Calculated properties

Compound, Space group, Functional, Result
γ-MoNi₃, -, PBEsol, cell volume (Z = 2) 91.39 Å³
MgTa2O6, P-31m, r2SCAN, cell volume V 104.8 Å³; number of atoms in the cell 9
Th₂PtH₄, #140, r2SCAN, unit cell volume 358.1 Å³; number of formula units Z 4
Cs₂TiCl₃Br₃, #160, r2SCAN+rVV10, "unit cell volume (hexagonal axes, 27 atoms) 846.4 Å³"
SrNi3Sb3, Pm-3, r2SCAN, cell volume 325.5 Å³; number of formula units Z 2; volume per atom 23.25 Å³
Mo₃Ti₄N₇, #12, PBEsol, unit cell volume (Z = 2) 267.3 Å³
ordered In₀.₇₅Ga₀.₂₅P, #215, PBE, cell volume 199.7 Å³; number of atoms in the cell 8
SmOI (samarium oxyiodide), #129, HSE06+D3, unit cell volume 140.3 Å³; number of atoms in the cell 6
Lu₄ReRu, #123, r2SCAN, unit cell volume (6 atoms) 137.3 Å³
Cd₇BeS₆Se₂, #156, SevenNet-0 (machine-learned potential), unit cell volume (Z = 1) 408.6 Å³
CdTe (cadmium telluride), #181, MACE-MPA-0 (machine-learned potential), cell volume (Z = 3) 193.0 Å³
Au6Sn7Si3P12, C2, r2SCAN+rVV10, cell volume 1171 Å³; number of formula units Z 2